DFT results

Q: What does derived from diffusion Monte Carlo on cohesion (with LDA's fixed nodes, against r2SCAN+rVV10) give for CsCl-type ammonium fluoride?
A: The reduction in cohesive energy by diffusion Monte Carlo is 0.03 eV atom⁻¹.